DFT results

According to r²SCAN+rVV10, tetragonal BNO₃PtSr₄ (P4/nmm, #129) has a volume of the conventional unit cell of 325.0 Å³, a number of atoms in the cell of 20 and a volume per atom of 16.25 Å³.
At the DFT (PBEsol) level, orthorhombic AsGa₂InSb₂ (Imm2, #44) shows a volume of the unit cell (12 atoms) of 341.2 Å³ and a volume per atom of 28.43 Å³.
According to r²SCAN0, tetragonal Mg₁₅NiO₁₆ (P4₂/mmc, #131) has a unit cell volume of 596.5 Å³ and a number of atoms in the cell of 64.
According to PET-OMat-S (machine-learned potential), CuPt-ordered AsGa₂P has a cell volume V (hexagonal axes) of 267.6 Å³, a number of formula units Z of 3 and a volume per atom of 22.30 Å³.